Pr2Pd2In in P4/mbm, In and Pd on each other's sites, charge: 0
functional: r2SCAN
energy required to interchange two atoms on nearby lattice sites: 1.45 eV